According to r2SCAN meta-GGA, Pb$_4$O(PO$_4$)$_2$ (space group P2$_1$/c) has a unit-cell volume of 963.0 Å³, a number of atoms in the cell of 60 and a volume per atom of 16.05 Å³. According to r²SCANh, WAl$_{35}$As$_{18}$P$_{18}$ (space group Pm) has a unit-cell volume of 1557 Å³ and a number of formula units Z of 1. At the HSE06+D3 level, ilmenite silver metaantimonate shows a unit-cell volume (hexagonal axes) of 404.4 Å³ and a number of atoms in the cell of 30. According to PET-OMat-S (machine-learned potential), MAB phase Mo$_2$AlB$_2$ (space group Cmmm) has a unit-cell volume of 111.0 Å³, a number of formula units Z of 2 and a volume per atom of 11.10 Å³. At the PET-OMAD-S (machine-learned potential) level, Ba$_2$CdN$_2$ (barium cadmium nitride) (space group I4/mmm) shows a unit-cell volume of 235.1 Å³ and a number of atoms in the cell of 10. According to r²SCAN+rVV10, Tl2AgSn3S8 (space group R3m) has a unit-cell volume (hexagonal axes, Z = 3) of 1139 Å³. At the r2SCAN meta-GGA level, intermetallic LaSc$_2$Ag$_2$In$_2$ (space group R$\bar{3}$m) shows a unit-cell volume (hexagonal axes, 21 atoms) of 509.7 Å³. At the DFT (PBEsol) level, intermetallic RhCuAl$_2$ (space group P6$_3$mc) shows a unit-cell volume (Z = 2) of 113.2 Å³. According to DFT (PBEsol), intermetallic Mg$_2$Pt$_4$AlGa$_3$ (space group Fmm2) has a unit-cell volume of 1324 Å³ and a number of formula units Z of 8. According to GFN1-xTB (tight binding), In$_{12}$P$_6$As$_3$Bi$_2$Sb (space group P1) has a unit-cell volume of 712.7 Å³ and a number of formula units Z of 1. According to r2SCAN meta-GGA, intermetallic Ti$_2$ReIr (space group Fm$\bar{3}$m) has a unit-cell volume (16 atoms) of 237.0 Å³ and a volume per atom of 14.81 Å³. At the r2SCAN meta-GGA level, CaAlO(BO3) (space group Ccc2) shows a unit-cell volume of 723.5 Å³, a number of atoms in the cell of 56 and a volume per atom of 12.92 Å³.